Simulation summary

DFT-r2SCAN run on V4NiPd [No. 65], +1.5% (001) biaxial strain finished: lowest optical-branch frequency at the BZ center (negative for an imaginary mode) = 84.16 cm-1
DFT-PBEsol run on MgCd2ZnO4 [No. 160] finished: lowest optical-branch frequency at the BZ center (negative for an imaginary mode) = 30.82 cm-1